First-principles data

r²SCAN gives Ru3Ti2Ge (#65) an EFG Vzz (Ti) of -1.70 ×10²¹ V/m², a ηQ(Ti) of 0.14, a magnitude of e²qQ/h at the Ti site of 10.2 MHz, a highest zero-field quadrupole resonance frequency of the Ti nuclei of 2.17 MHz, an EFG Vzz (Ge) of 5.69 ×10²¹ V/m² and a ηQ(Ge) of 0.12.